Simulation summary

hexagonal CdTe by DFT-r2SCAN => volume of the conventional unit cell 141.2 Å³, number of formula units Z 2
InGaS2 [R3m] by PET-OMAD-S+D3(BJ) (machine-learned potential) => volume of the conventional unit cell (hexagonal axes) 266.9 Å³, number of formula units Z 3
BiGaO2S [P4mm] by DFT-r2SCAN => unit cell volume (Z = 1) 80.94 Å³
Cu3TaSe3S [R3m] by DFT-r2SCAN => cell volume (hexagonal axes) 532.3 Å³, number of atoms in the cell 24
Ba4Cu3O6Se [Im-3m] by DFT-r2SCAN => unit cell volume 482.7 Å³, number of atoms in the cell 28
Ga2B2N3As [Imm2] by rev-vdW-DF2 => unit cell volume (16 atoms) 189.8 Å³
Hf2NSe [R3m] by MACE-MPA-0 (machine-learned potential) => unit cell volume (hexagonal axes, 12 atoms) 185.1 Å³, volume per atom 15.43 Å³
Sr16Ni15CoO48 [Cm] by r²SCAN+U => conventional cell volume (160 atoms) 1928 Å³
WFe4Al2Si [P4/mmm] by DFT-r2SCAN => volume of the conventional unit cell 91.52 Å³, number of formula units Z 1, volume per atom 11.44 Å³
Zr2As [P4/nmm] by DFT-r2SCAN => unit cell volume 118.8 Å³, number of formula units Z 2
CdSnBr6 [R-3] by DFT-r2SCAN => volume of the unit cell (hexagonal axes, 24 atoms) 722.2 Å³
Nb3W3Mo3MnFe2 [Imm2] by DFT-r2SCAN (remark: doubtful) => unit-cell volume (24 atoms) 364.4 Å³
SrCuZnGa2 [I-4m2] by DFT-r2SCAN => conventional cell volume (10 atoms) 195.1 Å³, volume per atom 19.51 Å³
La2CrVO6 [R-3] by DFT-PBEsol (remark: not the ground state) => unit cell volume (hexagonal axes) 349.1 Å³, number of formula units Z 3
Fe2NiAl [P42/mmc] by DFT-r2SCAN => unit cell volume (8 atoms) 93.84 Å³
Na3LiI4 [Pm-3m] by DFT-PBEsol => volume of the conventional unit cell 249.8 Å³, number of formula units Z 1, volume per atom 31.22 Å³
Cr2AlB2 [Cmmm] by DFT-PBEsol => volume of the unit cell (10 atoms) 92.75 Å³
Li15MnO7N [Pm] by DFT-r2SCAN => cell volume (24 atoms) 196.1 Å³
Si [Ia-3] by DFT (LDA) => conventional cell volume 282.0 Å³, number of atoms in the cell 16, volume per atom 17.63 Å³
Fe [Fm-3m] by DFT-PBEsol (remark: doubtful) => unit cell volume 39.39 Å³, number of atoms in the cell 4
Rb2TcCl6 [I4/mmm] by r²SCAN+rVV10 => unit cell volume 479.3 Å³, number of formula units Z 2
Y3CuO [P4/mbm] by DFT-r2SCAN => unit cell volume (10 atoms) 203.8 Å³
L12 MnNi3 by MEAM (force field) => cell volume V (4 atoms) 45.16 Å³, volume per atom 11.29 Å³
Pt3GeSe5 [Cm] by r²SCAN+rVV10 => volume of the unit cell 2679 Å³, number of formula units Z 14